DFT results

| crystal | space group | system | method | remark | result |
|---|---|---|---|---|---|
| Sn6SiO8 | P6_3mc | free holes | r2SCAN with spin–orbit coupling | - | largest ratio of power factor to scattering time at 300 K 13 ×10¹⁰ W/(m K² s); largest ratio of power factor to scattering time at 600 K 12 ×10¹⁰ W/(m K² s); largest ratio of power factor to scattering time at 900 K 13 ×10¹⁰ W/(m K² s) |
| SrZr(BO3)2 | R-3 | (01-12) surface, terminated by O over B, O, O and SrZr | r2SCAN | - | surface energy σ 0.7 J m⁻² |
| Ti-Fe-Ir-Zn compound TiFeIr4Zn2 | P4/mmm | - | r2SCAN with spin–orbit coupling | - | Ti orbital moment for magnetization along the c axis 0.001 Bohr magnetons; Fe orbital moment for magnetization along the c axis 0.090 Bohr magnetons |
| rubidium cadmium zinc fluoride (Rb2CdZn3F12) | R-3m | - | HSE06 | - | calculated spin-resolved band gap (one channel) 7.10 eV |
| lanthanum antimonide (La5Sb2) | C2/c | - | r2SCAN+rVV10 | - | heat of formation -0.8 eV atom⁻¹ |
| Ag5TlSe | P4/nmm | - | rev-vdW-DF2 | - | ρ 9.47 g cm⁻³; DOS at E_F 0.22 per eV per atom |
| Cs3Nb2AsSe11 | Cc | on the r2SCAN+rVV10 structure | PBE0 | - | calculated energy gap 2.6 eV |
| titanium tantalum selenide (TiTa4Se8) | P6_3/mmc | - | r2SCAN | - | magnetic moment 0.1 μB per atom |
| calcium europium copper oxide (CaEu2Cu2O6) | C2/c | - | r2SCAN+U | - | optical dielectric constant (real part, 633 nm) 4.4; dielectric loss factor ε″ at 633 nm wavelength 0.35 |
| Hf-Pd-Ag compound HfPdAg | I4mm | - | r2SCAN | - | reflectance dip wavelength 410 nm; reflectance at the dip 36 % |
| TiSnSe2Te2 | C2/m | keeping the HfSnSe2Te2 lattice | HSE06 | - | mean density of states in a window of roughly ±0.2 eV centred on E_F 0.374 states/eV per atom |
| Si/In2O3 interface | - | - | r2SCAN | a learned potential made the glass; this method failed its lab check | gate insulator density ρ_ins 6.756 g cm⁻³; optical permittivity of the dielectric 4.664 |
| GaAl3As4 | P-43m | O on As's site, in the growth that favours it most | r2SCAN with HSE06 band edges | - | ΔE_f(q = +1) with the Fermi energy at the VBM 1.66 eV; ΔE_f(q = 0) with the Fermi energy at the VBM 2.93 eV; ΔE_f(q = -1) with the Fermi energy at the VBM 4.21 eV |
| LaAgO2 | P63/mmc | - | r2SCAN | - | phonon free energy at 50 K 44 meV atom⁻¹; phonon free energy at 100 K 40 meV atom⁻¹; phonon free energy at 200 K 22 meV atom⁻¹; phonon free energy at 298 K -5 meV atom⁻¹; phonon free energy at 600 K -128 meV atom⁻¹; phonon free energy at 1000 K -349 meV atom⁻¹ |
| lanthanum indium silver sulfide (LaIn4AgS8) | R3m | - | HSE06 | - | conduction-band effective mass 0.15 m_e |
| Pd-Zn compound Pd3Zn5 | Cmmm | - | r2SCAN | - | nearest-neighbour Pd–Zn distance 2.57 Å |
| orthorhombic SrCuO2 | - | Pt-on-Cu substitution (PtCu), sublattice concentration 1/8 | r2SCAN | - | a 3.600 Å; cell length b 16.26 Å; cell length c 3.937 Å; average distance from the impurity site to the 4 nearest atoms 2.021 Å; ΔV_atom/V_atom 1.080 % |
| silver nickel telluride (AgNiTe) | P4/nmm | - | r2SCAN | - | nearest-neighbour Ni–Te distance 2.62 Å; nearest-neighbour Ag–Ni distance 2.76 Å |
| ZrSe2S | P21/m | - | r2SCAN+rVV10 | - | ρ 5.13 g cm⁻³; ΔE vs. competing phases -14 meV atom⁻¹; cohesion energy 4.95 eV atom⁻¹ |
| Ca-In-Al compound Ca4In3Al | P4/mmm | - | r2SCAN | - | heat of formation -0.5 eV atom⁻¹ |
| LuAg2 | I4/mmm | - | AM05 | - | cell volume per atom 20 A^3/atom |
| Zr-Cu-Al compound ZrCuAl | P6_3/mmc | keeping the TiCuAl lattice | PBEsol | - | basal-plane ρ_e-ph at 300 K 94.85 micro-ohm cm; 300 K lattice-scattering resistivity along c 15.65 micro-ohm cm; electron-phonon coupling constant λ 0.875; average distance an electron travels between collisions at 300 K 2.469 nm |
| TiMoSi3C5 | P3m1 | - | v2-sregTM | - | mean density of states in a window of roughly ±0.2 eV centred on E_F 0.320 states/eV per atom |
| La4Rh3 on 3C-SiC(110) | - | - | r2SCAN with HSE06 band edges | this method failed its lab check | φ_Bn 0.55 eV; φ_Bp 1.67 eV |